Compound	Symmetry	Method	Result
ordered In0.75Ga0.25As	Pm-3m	DFT-HSE06	unit cell volume 175.7 Å³; number of atoms in the cell 8
ordered GaP0.5As0.5	P3m1	DFT-PBE	unit cell volume 90.39 Å³; number of atoms in the cell 4
Ru8Si	I4/mmm	PET-OMat-S (machine-learned potential)	unit cell volume 247.0 Å³; number of formula units Z 2
SrTe	P63/mmc	N12	unit cell volume (Z = 2) 148.2 Å³